Calculated properties

compound, space group, case, theory, remark, result
RuAl (110)/ZrO2 (210) (polar orthorhombic hafnia type) interface, -, -, r²SCAN+rVV10, this method failed a lab check: a work of adhesion's change between two substrates, interface separation energy 1.48 J m-2; W_ad (capped at 2γ_metal) 1.48 J m-2; Young's contact angle 117 degrees
Sr3In4Ga2, #12, "(010)-oriented surface, 7.3 Å film", optB88-vdW, -, electron work function 3.7 eV
brownmillerite Ca2MnFeO5, -, "(001)-oriented surface, top layer 2 O, then O", r²SCAN+U, -, specific surface energy 1.2 J m-2
ordered Al0.5In0.5P0.25As0.25Sb0.5, #42, -, DFT-LDA, doubtful: the gap is so narrow that the bands may be crossed or inverted, computed direct band gap 0.127 eV
melt-quenched amorphous HfO2, -, "substitutional C impurity at the O site, mean over sites, Fermi level at the valence band's top, against graphite and O2 molecules", r2SCAN meta-GGA, the same calculation in HSE06 failed its lab check; a learned potential made the glass, "ΔH_f of the defect, charge state +2 3.69 eV; ΔH_f of the defect, charge state +1 5.74 eV; ΔH_f of the defect, charge state 0 8.02 eV; ΔH_f of the defect, charge state -1 10.56 eV; ΔH_f of the defect, charge state -2 13.04 eV"
Sr2Ag3Zn5, P-4m2, -, r2SCAN meta-GGA, -, CIELAB lightness 91; a* -1; b* value 5; C* value in CIELAB color space 5
"melt-quenched amorphous arsenic-antimony-selenium (23 at.% As, 34 at.% Sb and 43 at.% Se)", -, -, r²SCAN+rVV10, a learned potential made the glass, density 5.226 g/cc; modulus of elasticity in tension 22.598 GPa; mean coordination number (MCN) 2.667; mean nearest-neighbour bond distance 2.621 Å; formation energy relative to the pure elements -0.075 eV per atom
CaMn2SnO6, R3, -, r²SCAN+U, -, hole effective mass in the ab plane 1.1 m0; hole eff. mass (c direction) 1.1 m0
YFeBC, P4/nmm, -, r2SCAN meta-GGA, -, real dielectric function ε_1(633 nm) 4.6; imaginary relative permittivity (2nk) at 633 nm 15
MgGa2Se4, #82, -, GGA-PBEsol, -, E_form -0.8 eV per atom
FeN, F-43m, "neutral Fe vacancy, Fe-rich", r2SCAN meta-GGA, -, unrelaxed defect formation energy 5.20 eV
AgBiO2, #12, -, PBEsol0, -, computed band gap E_g 3.1 eV